formula; space group; case; functional; result
BaYSi₂ (barium yttrium silicide); Cmcm; -; DFT (r2SCAN); net spin moment 0.0 μB/atom
Sr4Cu2O7; P21/c; Sr vacancy, site 4e at 0.29 0.73 0.44; hybrid DFT (HSE06); "charge-state transition level (0/−2) referenced to the VBM 1.21 eV; charge-state transition level (0/−2) under the CBM 0.96 eV"
NpAm₂O₆ (neptunium americium oxide); P-3m1; -; r²SCAN+U; "reflectance trough wavelength 650 nm; reflectance at the dip 10 %"
La-Ir-Au-Sn compound La₂Ir₃AuSn₄; P-4m2; -; DFT (r2SCAN); "reflectance at 450 nm 41 %; reflectance at 550 nm 45 %; reflectance at 633 nm 48 %; reflectance at 650 nm 48 %"
Cu2 Ga1 Ho1 O7 Sr2; Ima2; -; r²SCAN+U; total moment (4f moments not included) 0.00 μB per formula unit
Ba₄GaSb (barium gallium antimonide); Pnma; -; DFT (r2SCAN); "Drude plasma frequency 0.38 eV; root-mean-square Fermi velocity 1.87 ×10⁵ m/s; electrical resistivity times electron MFP 706 ×10⁻¹⁶ Ω m²; ωp,min 0.26 eV; largest principal plasma frequency 0.53 eV; ρ × λ (best axis) 360 ×10⁻¹⁶ Ω m²"
Ba2 N2 Te1; C2/c; -; r²SCAN+rVV10; "energy above the ground-state hull 78 meV per atom; cohesion energy 4.53 eV per atom; ρ 5.11 g/cm³; E_form (SOC) -1.220 eV per atom"
Rb3TlCr2O8; P-3m1; -; r²SCAN shifted to the HSE06 gap; "refractive index extrapolated to infinite wavelength 1.96; clamped-ion dielectric permittivity ε(∞) 3.83; refractive index at 589 nm 2.04; long-wavelength birefringence 0.005; birefringence Δn at 589 nm 0.008; Abbe value 14"
Cd2 Mg2 S3 Te1 (11-20); P3m1; 6.3 Å thick; vdW-DF2; surface ionisation energy 5.8 eV
HfTi₂C₂ (hafnium titanium carbide); R-3m; -; DFT (r2SCAN); "N(EF) with SOC 0.56 per eV per atom; spin-orbit-corrected cohesive energy E_coh 6.95 eV per atom"
As3 Ga3 Ge2 Te1 Zn1 (0001); P-3m1; -; DFT (r2SCAN); WF 6.0 eV
Ruddlesden–Popper Sr₃Ti₂O₇; I4/mmm; r2SCAN-optimized structure; B3LYP; calculated smallest direct gap 4.02 eV